Simulation summary

With PBEsol, we obtain for Gd4GeAsSe2 (P2/m) a cell volume V of 195.7 Å³ and a number of formula units Z of 1.
With r2SCAN, we obtain for LaCuO2 (P63/mmc) a cell volume V (Z = 2) of 144.7 Å³.
With PBEsol, we obtain for TiNb2Si2 (P4/mbm) a cell volume V of 152.8 Å³ and a number of formula units Z of 2.
Calculations on Sr2CaMgZn2N4 (Amm2) with optB86b-vdW yield a cell volume V of 337.4 Å³, a number of formula units Z of 2 and a volume per atom of 16.87 Å³.
With PBE, we obtain for Mn3Sn (P63/mmc) a cell volume V of 110.9 Å³ and a number of atoms in the cell of 8.
Calculations on LuCoTeSe (P3m1) with LDA yield a cell volume V (Z = 1) of 75.79 Å³.
With r2SCAN, we obtain for MgTi2Au3 (P4/mmm) a cell volume V of 102.8 Å³ and a number of atoms in the cell of 6.
With SevenNet-0 (machine-learned potential), we obtain for Ba4NiPt (P2/m) a cell volume V of 288.1 Å³ and a number of atoms in the cell of 6.
With r2SCAN, we obtain for RbHPO3F (P21/c) a cell volume V (56 atoms) of 849.5 Å³.
With r2SCAN+rVV10, we obtain for KZn4P3 (R-3m) a cell volume V (hexagonal axes, Z = 3) of 470.6 Å³.
Calculations on GeS (P21/m) with HSE06+D3(BJ) yield a cell volume V of 92.35 Å³ and a number of atoms in the cell of 4.
With r2SCAN, we obtain for Ba3Al2Pb2 (Immm) a cell volume V of 516.8 Å³ and a number of atoms in the cell of 14.
With r2SCAN, we obtain for In3Se2SF3 (R32) a cell volume V (hexagonal axes) of 498.5 Å³, a number of formula units Z of 3 and a volume per atom of 18.46 Å³.
With HSE06, we obtain for TiFe6Ge4Si2 (P6/mmm) (remark: doubtful: this method may have relaxed the cell to another structure than the given one) a cell volume V (Z = 1) of 179.8 Å³.
Calculations on Ce2IrFeSi2 (P-4m2) with PBEsol yield a cell volume V of 110.7 Å³ and a number of formula units Z of 1.
Calculations on K2Au2ZrTe4 (C222) with HSE06 yield a cell volume V (Z = 2) of 592.3 Å³ and a volume per atom of 32.91 Å³.
With r2SCAN-L, we obtain for RuGa2 (Fddd) a cell volume V of 340.3 Å³ and a number of formula units Z of 8.
With PBEsol, we obtain for Rb2SnZn2Te4 (C2/m) a cell volume V of 594.9 Å³, a number of formula units Z of 2 and a volume per atom of 33.05 Å³.
Calculations on PtZn3 (P-6m2) with r2SCAN yield a cell volume V (Z = 1) of 57.94 Å³.
With revTPSS, we obtain for delafossite CuGaO2 a cell volume V (hexagonal axes) of 132.6 Å³ and a number of formula units Z of 3.
With PBEsol, we obtain for MoAs2 (C2/m) a cell volume V of 199.2 Å³ and a number of atoms in the cell of 12.
Calculations on Nb3W5 (Cmmm) with SCAN yield a cell volume V of 261.6 Å³ and a number of atoms in the cell of 16.
Calculations on LaMgGe2 (I41/amd) with r2SCAN yield a cell volume V of 733.1 Å³ and a number of formula units Z of 8.
Calculations on ZnInGaSe3Te (P1) with PBEsol yield a cell volume V of 187.8 Å³ and a number of atoms in the cell of 7.